Simulation summary

- CoMn (No. 221): PET-OMat-S (machine-learned potential) cell volume V (Z = 1) 23.16 Å³
- Zr2Nb4Mo2Si3Ge (C2): r2SCAN cell volume V 400.2 Å³, number of atoms in the cell 24
- cubic Laves phase PuNi2: MACE-MPA-0 (machine-learned potential) cell volume V (24 atoms) 362.8 Å³, volume per atom 15.12 Å³
- Cd5ZnS6 (P3m1): PBEsol cell volume V (Z = 1) 285.2 Å³